With PBEsol+DMFT, we obtain for Ti4GaS8 (F-43m) an electronic specific heat coefficient C_el/T of 39.21 mJ/(mol K²).
With r2SCAN meta-GGA, we obtain for calcium scandate (CaSc2O4) (Pnma) a heat capacity at constant volume (50 K) of 9.8 J/(mol K), a heat capacity at constant volume (100 K) of 45.5 J/(mol K), a heat capacity at constant volume (200 K) of 107.1 J/(mol K), a heat capacity at constant volume (298 K) of 136.5 J/(mol K), a heat capacity at constant volume (600 K) of 163.1 J/(mol K) and a heat capacity at constant volume (1000 K) of 170.1 J/(mol K).